Computed values

* Ga₅NAs₄ [Imm2]: GFN1-xTB (tight binding) cell volume per atom 21 A^3/atom
* Y₆GaAl₅ [Cmmm]: DFT-r2SCAN electric field gradient V_zz at Ga 0.35 ×10²¹ V/m², η of the EFG at Ga 0.15, magnitude of the Ga quadrupole coupling constant 1.45 MHz, maximum gallium nuclear quadrupole resonance (NQR) frequency 0.726 MHz
* CoSn₄ [Ccce]: PBEsol+DMFT at 600 K with a fixed double counting, paramagnetic calculated paramagnetic-phase band gap from dynamical mean-field theory 0.0 eV, m*/m_DFT from DMFT 1.17, linear specific-heat coefficient γ (DMFT, per f.u.) 6.9 mJ/(mol K²), DMFT local moment μ_loc (instantaneous) 1.362 Bohr magnetons, DMFT persistent local moment 0.13 Bohr magnetons
* Fr₂U₃Se₈ [C2/m]: r²SCAN+rVV10 magnetic moment 0.2 Bohr magnetons per atom
* stannite Cu₂HgSiTe₄ [I4̄2m], under uniaxial strain of +1.6% in the [100] direction, other dimensions fixed: DFT-r2SCAN frequency of the lowest Γ-point optical mode (negative values denote imaginary frequencies) 36.48 cm^-1
* In₂SnSe [I4̄2d]: HSEsol magnetic moment 0.0 Bohr magnetons per atom
* Zr₂In₂C [R3̄m]: v2-sregTM density of states N(E) averaged over approximately E_F ± 0.2 eV 0.437 states/eV per atom
* Ca4SeS3 [P4/mmm]: r²SCAN + spin-orbit coupling valence-band split-off energy 0.21 eV, spin-splitting energy ΔE (VB) 0.00 meV, k-linear spin-splitting coefficient of the valence band 0.00 eV Å, energy separation of the spin-split conduction bands 0.00 meV, spin-splitting coefficient α_CB 0.00 eV Å